First-principles data

Neutral antisite Mg on the Ga sublattice (14-fold site) in Fe1 Ga2 Mg1 Ru4 [P4/mmm] (32-atom supercell) was studied in DFT (PBEsol) (remark: not the ground state), where its DOS within ~0.4 eV of EF equals 0.860 states/eV per atom, its near-EF spin polarization equals 6.40 %, its total spin magnetic moment of the cell equals 9.115 μ_B and its largest local magnetic moment (spin contribution) equals 2.335 μ_B.